scandium gold vanadium oxide (ScAuV$_{2}$O$_{7}$) (C2) | PET-OMat-S+D3(BJ) (machine-learned potential) | unit-cell volume: 306.9 Å³ | number of formula units Z: 2 | volume per atom: 13.95 Å³
rock-salt BaTe (Fm-3m) | r²SCAN | unit cell volume (Z = 4): 352.2 Å³
Mg2Zr3N5 (Cmmm) | r²SCAN | volume of the conventional unit cell: 460.0 Å³ | number of formula units Z: 4
barium strontium iron oxide (BaSrFe$_{4}$O$_{8}$) (P$\bar{3}$1m) | r2SCAN+U | unit cell volume (14 atoms): 208.5 Å³
yttrium rhodium nickel boride (YRh$_{2}$NiB) (P4/mmm) | DFT-LDA | unit cell volume: 66.77 Å³ | number of atoms in the cell: 5
SnPdTe$_{2}$S$_{2}$ (P2/m) | GGA-PBEsol | unit cell volume (6 atoms): 140.0 Å³
strontium titanium tin nitride (Sr$_{2}$TiSnN$_{4}$) (I$\bar{4}$) | r²SCAN | cell volume V: 262.6 Å³ | number of atoms in the cell: 16
C14H18O3 (P1) | r2SCAN+rVV10 | volume of the conventional unit cell: 585.2 Å³ | number of atoms in the cell: 70 | volume per atom: 8.360 Å³
BiSb$_{3}$Te$_{6}$ (R3m) | CHGNet 0.3.0+D3(BJ) (machine-learned potential) | cell volume V (hexagonal axes): 959.5 Å³ | number of formula units Z: 3 | volume per atom: 31.98 Å³
boron monophosphide (R$\bar{3}$m) | rVV10 | conventional cell volume (hexagonal axes): 144.2 Å³ | number of atoms in the cell: 12
chalcopyrite copper gallium disulfide (I$\bar{4}$2d) | r²SCAN | cell volume V: 297.5 Å³ | number of formula units Z: 4 | volume per atom: 18.59 Å³
BeGeN$_{2}$ (Cm) | HSE | cell volume V: 219.8 Å³ | number of formula units Z: 6